Computed values

DFT-r2SCAN predicts that cubic PtIn$_{6}$Si$_{2}$O$_{9}$ [#225] has an energy above the convex hull of 0.0 meV per atom, a cohesive energy of 5.07 eV atom⁻¹, a density ρ of 7.29 g cm⁻³ and a formation enthalpy with spin-orbit coupling of -2.013 eV atom⁻¹.
HSE06 with r2SCAN's spin-orbit shift predicts that Ca(OH)2 on MoSi2N4 has a theoretical energy gap of MoSi$_{2}$N$_{4}$ of 2.40 eV and a theoretical energy gap of Ca(OH)$_{2}$ of 5.13 eV.
r2SCAN+rVV10 gives orthorhombic Sr$_{2}$BiInS$_{5}$ [#36] a theoretical band gap of the nonpolar reference structure of 0.80 eV.
r2SCAN+rVV10 gives CsKSiTeSe2 [P-1] an average atomic basin volume of cesium from Bader analysis of 39.9 Å^3, an average atomic basin volume of potassium from Bader analysis of 23.2 Å^3, an average atomic basin volume of silicon from Bader analysis of 11.5 Å^3, an average atomic basin volume of tellurium from Bader analysis of 46.5 Å^3 and an average atomic basin volume of selenium from Bader analysis of 45.8 Å^3.
r2SCAN+rVV10 predicts that C34H28O16 [P-1] has a C 2p electron count per atom (filled states) of 2.5, an occupied C 2p band center relative to the valence band maximum of -5.86 eV, a H 1s electron count per atom (filled states) of 0.7, an occupied H 1s band center relative to the valence band maximum of -5.86 eV, an O 2p electron count per atom (filled states) of 4.3 and an occupied O 2p band center relative to the valence band maximum of -4.64 eV.
DFT-r2SCAN gives trigonal Ba$_{3}$MgNp$_{2}$O$_{9}$ [#164] an energy above the convex hull of 35 meV per atom, a cohesive energy of 6.07 eV atom⁻¹, a density ρ of 7.55 g cm⁻³ and a formation enthalpy with spin-orbit coupling of -3.286 eV atom⁻¹.
DFT-r2SCAN gives rhombohedral Sc$_{4}$PdPtCu$_{2}$ [#166] a free-carrier plasma frequency of 5.15 eV, an RMS Fermi velocity of 5.20 ×10⁵ m/s, a ρ$_{0λ}$ product of 9.99 ×10⁻¹⁶ Ω m², a minimum plasma frequency of 5.14 eV, a maximum Drude plasma frequency of 5.16 eV and a ρλ product along the best axis of 9.91 ×10⁻¹⁶ Ω m².
DFT-r2SCAN gives interstitial nitrogen complexed with interstitial nitrogen in 4H-SiC [#186] (remark: N_i can rearrange into a lower defect) an E$_{bind}$ (positive if bound) for N$_{i}^{0}$ + N$_{i}^{0}$ ⇌ (N$_{i}$-N$_{i}$)$^{0}$ of 2.13 eV and an E$_{bind}$ (positive if bound) for N$_{i}^{-1}$ + N$_{i}^{-1}$ ⇌ (N$_{i}$-N$_{i}$)$^{-2}$ of 0.94 eV.